Calculated properties

r2SCAN run on Ni2IrSb6 (space group P-31m, #162) finished: field gradient Vzz (Ni) = 1.14 ×10²¹ V/m², field gradient's asymmetry (Ni) = 0.00, quadrupole coupling size (Ni) = 4.48 MHz, highest NQR line (Ni) = 2.24 MHz, field gradient Vzz (Sb) = 20.2 ×10²¹ V/m², field gradient's asymmetry (Sb) = 0.29
r2SCAN run on CaLaIrGe2 (space group C2/m) finished: field gradient Vzz (Ca) = -1.80 ×10²¹ V/m², field gradient's asymmetry (Ca) = 0.13, quadrupole coupling size (Ca) = 1.77 MHz, highest NQR line (Ca) = 0.379 MHz, field gradient Vzz (La) = -2.60 ×10²¹ V/m²
r2SCAN run on Ti4CoRh (space group P4/mmm) finished: field gradient Vzz (Co) = -1.71 ×10²¹ V/m², field gradient's asymmetry (Co) = 0.00, quadrupole coupling size (Co) = 17.4 MHz, highest NQR line (Co) = 3.73 MHz, field gradient Vzz (Rh) = 0.46 ×10²¹ V/m², field gradient's asymmetry (Rh) = 0.00
r2SCAN run on Ba2Cu4BiSb3 (space group P-4m2) finished: field gradient Vzz (Ba) = 2.99 ×10²¹ V/m², field gradient's asymmetry (Ba) = 0.16, quadrupole coupling size (Ba) = 17.0 MHz, highest NQR line (Ba) = 8.55 MHz, field gradient Vzz (Bi) = -73.8 ×10²¹ V/m², field gradient's asymmetry (Bi) = 0.00
r2SCAN run on PdPt7Ge2Bi2 (space group I4/mmm, #139) finished: field gradient Vzz (Ge) = -10.9 ×10²¹ V/m², field gradient's asymmetry (Ge) = 0.00, quadrupole coupling size (Ge) = 51.6 MHz, highest NQR line (Ge) = 8.60 MHz, field gradient Vzz (Bi) = -6.37 ×10²¹ V/m², field gradient's asymmetry (Bi) = 0.00
r2SCAN run on Ni5CuAl4 (space group P4/mmm, #123) finished: field gradient Vzz (Cu) = 0.92 ×10²¹ V/m², field gradient's asymmetry (Cu) = 0.00, quadrupole coupling size (Cu) = 4.89 MHz, highest NQR line (Cu) = 2.45 MHz
r2SCAN run on Zr2SbS (space group R3m, #160) finished: field gradient Vzz (Sb) = -4.46 ×10²¹ V/m², field gradient's asymmetry (Sb) = 0.00, quadrupole coupling size (Sb) = 58.5 MHz, highest NQR line (Sb) = 17.6 MHz, field gradient Vzz (S) = -1.39 ×10²¹ V/m², field gradient's asymmetry (S) = 0.00
r2SCAN run on Ca2AgSn2 (space group P4/mbm) finished: field gradient Vzz (Ca) = 2.06 ×10²¹ V/m², field gradient's asymmetry (Ca) = 0.03, quadrupole coupling size (Ca) = 2.03 MHz, highest NQR line (Ca) = 0.435 MHz, field gradient Vzz (Ag) = 9.98 ×10²¹ V/m², field gradient's asymmetry (Ag) = 0.00
r2SCAN run on Sc2CoPt (space group P4/mmm, #123) finished: field gradient Vzz (Sc) = 0.53 ×10²¹ V/m², field gradient's asymmetry (Sc) = 0.00, quadrupole coupling size (Sc) = 2.81 MHz, highest NQR line (Sc) = 0.601 MHz, field gradient Vzz (Co) = 1.32 ×10²¹ V/m², field gradient's asymmetry (Co) = 0.00
r2SCAN run on HfVB4 (space group Immm, #71) finished: field gradient Vzz (Hf) = 6.78 ×10²¹ V/m², field gradient's asymmetry (Hf) = 0.15, quadrupole coupling size (Hf) = 553 MHz, highest NQR line (Hf) = 118 MHz, field gradient Vzz (V) = -2.11 ×10²¹ V/m², field gradient's asymmetry (V) = 0.71
r2SCAN run on Nb2Cu3Zn (space group P63/mmc, #194) finished: field gradient Vzz (Nb) = 1.33 ×10²¹ V/m², field gradient's asymmetry (Nb) = 0.00, quadrupole coupling size (Nb) = 10.3 MHz, highest NQR line (Nb) = 1.72 MHz, field gradient Vzz (Cu) = 1.44 ×10²¹ V/m², field gradient's asymmetry (Cu) = 0.81
r²SCAN+rVV10 run on Rb3Sr2PaS6 (space group C2/m, #12) finished: field gradient Vzz (Sr) = 3.24 ×10²¹ V/m², field gradient's asymmetry (Sr) = 0.10, quadrupole coupling size (Sr) = 23.9 MHz, highest NQR line (Sr) = 3.97 MHz, field gradient Vzz (Pa) = 5.79 ×10²¹ V/m², field gradient's asymmetry (Pa) = 0.04